Computed values

We ran r²SCAN+rVV10 on PmGdO2I2 (space group P4mm) and found that its nearest neighbours (Gd–O) is 2.28 Å, its nearest neighbours (Pm–O) is 2.32 Å, its nearest neighbours (Gd–I) is 3.39 Å and its nearest neighbours (Pm–I) is 3.40 Å. We ran r2SCAN on BaTm$_6$Ge$_7$O$_{24}$ (space group P2$_1$/m) and found that its nearest neighbours (Ge–O) is 1.73 Å, its nearest neighbours (Tm–O) is 2.16 Å and its nearest neighbours (Ba–O) is 2.66 Å. We ran r²SCAN+rVV10 on Na3AlSb2 (space group Ibam) and found that its nearest neighbours (Al–Sb) is 2.74 Å and its nearest neighbours (Na–Sb) is 3.06 Å. We ran r2SCAN on BaNiCu2 (space group R3m) and found that its nearest neighbours (Ni–Cu) is 2.43 Å, its nearest neighbours (Cu–Cu) is 2.44 Å and its nearest neighbours (Ba–Ni) is 2.93 Å. When Cr$_2$RhIr (space group I4/mmm) is calculated with r2SCAN, the nearest neighbours (Cr–Ir) is 2.66 Å and the nearest neighbours (Cr–Rh) is 2.66 Å. We ran r2SCAN on La$_6$Si$_7$Br$_3$ (space group Pmmn) and found that its nearest neighbours (Si–Si) is 2.41 Å, its nearest neighbours (La–Si) is 3.07 Å and its nearest neighbours (La–Br) is 3.16 Å. We ran r2SCAN on Ca3RhPd (space group Fmmm) and found that its nearest neighbours (Pd–Pd) is 2.63 Å and its nearest neighbours (Ca–Rh) is 2.86 Å. When C$_{16}$H$_{18}$Br$_2$Sn (space group P2$_1$) is calculated with r²SCAN+rVV10, the nearest neighbours (C–H) is 1.08 Å, the nearest neighbours (C–C) is 1.39 Å, the nearest neighbours (Sn–C) is 2.13 Å and the nearest neighbours (Sn–Br) is 2.52 Å. When ordered Ba$_3$AsSe$_{0.5}$S$_{0.5}$ (space group P2$_1$/c) is calculated with r²SCAN+rVV10, the nearest neighbours (Ba–S) is 3.10 Å, the nearest neighbours (Ba–Se) is 3.19 Å and the nearest neighbours (Ba–As) is 3.33 Å. We ran r2SCAN on Sr2MgIn (space group Fm-3m) and found that its nearest neighbours (Sr–In) is 3.55 Å and its nearest neighbours (Sr–Mg) is 3.55 Å. When MgSO4·5H2O (space group P-1) is calculated with r²SCAN+rVV10, the nearest neighbours (H–O) is 0.97 Å, the nearest neighbours (S–O) is 1.47 Å and the nearest neighbours (Mg–O) is 2.03 Å. We ran r2SCAN on Y$_2$Rh$_2$Sn (space group C2/c) and found that its nearest neighbours (Rh–Rh) is 2.59 Å, its nearest neighbours (Rh–Sn) is 2.69 Å and its nearest neighbours (Y–Rh) is 2.87 Å. We ran r2SCAN on LaY$_2$Mg$_9$ (space group R$\bar{3}$m) and found that its nearest neighbours (Mg–Mg) is 2.99 Å, its nearest neighbours (La–Mg) is 3.50 Å and its nearest neighbours (Y–Mg) is 3.51 Å. We ran r²SCAN+rVV10 on AcI$_2$F (space group R3m) and found that its nearest neighbours (Ac–F) is 2.55 Å and its nearest neighbours (Ac–I) is 3.41 Å. We ran r2SCAN on FeRh$_4$Zn$_2$Si (space group P4/mmm) and found that its nearest neighbours (Rh–Si) is 2.54 Å, its nearest neighbours (Rh–Zn) is 2.54 Å and its nearest neighbours (Fe–Rh) is 2.60 Å. When TlCd3Cl7 (space group C2/m) is calculated with r²SCAN+rVV10, the nearest neighbours (Cd–Cl) is 2.54 Å and the nearest neighbours (Tl–Cl) is 3.25 Å. When TiVAl$_6$ (space group P4/mmm) is calculated with r2SCAN, the nearest neighbours (Al–Al) is 2.74 Å, the nearest neighbours (V–Al) is 2.74 Å and the nearest neighbours (Ti–Al) is 2.80 Å. When Sc$_3$MgN (space group C2/m) is calculated with r2SCAN, the nearest neighbours (Sc–N) is 2.21 Å and the nearest neighbours (Sc–Mg) is 3.18 Å. We ran r2SCAN on TiRe (space group Pm$\bar{3}$m) and found that its nearest neighbours (Ti–Re) is 2.69 Å. When Sc$_4$Co$_5$Al (space group P4/mmm) is calculated with r2SCAN, the nearest neighbours (Co–Al) is 2.56 Å and the nearest neighbours (Sc–Co) is 2.69 Å. We ran r²SCAN+rVV10 on Ba$_2$As (space group I4/mmm) and found that its nearest neighbours (Ba–As) is 3.29 Å. When cubic KY$_3$F$_{10}$ is calculated with r2SCAN, the nearest neighbours (Y–F) is 2.20 Å and the nearest neighbours (K–F) is 2.76 Å. When CoPd$_5$Pt$_6$ (space group Immm) is calculated with r2SCAN, the nearest neighbours (Pd–Pt) is 2.70 Å, the nearest neighbours (Co–Pt) is 2.72 Å, the nearest neighbours (Pd–Pd) is 2.73 Å and the nearest neighbours (Pt–Pt) is 2.74 Å. We ran r2SCAN on CaAu8Sn2 (space group Immm) and found that its nearest neighbours (Au–Au) is 2.70 Å, its nearest neighbours (Au–Sn) is 2.80 Å and its nearest neighbours (Ca–Au) is 3.13 Å.